DFT results

Calculations on SnSiO<sub>4</sub> [I-4] with PBE yield a volume of the unit cell of 222.2 Å³ and a number of formula units Z of 2.

With PBEsol, we obtain for ZrNiGa [P6<sub>3</sub>/mmc] a volume of the unit cell of 92.64 Å³, a number of formula units Z of 2 and a volume per atom of 15.44 Å³.

Calculations on lintisite (Na<sub>3</sub>LiTi<sub>2</sub>Si<sub>4</sub>O<sub>14</sub>·2H<sub>2</sub>O) with r2SCAN yield a volume of the unit cell of 1270 Å³ and a number of formula units Z of 4.

Calculations on Sr<sub>2</sub>Cu [I4/mcm] with PET-MAD-S 1.6 (machine-learned potential) yield a volume of the unit cell of 430.3 Å³ and a number of atoms in the cell of 12.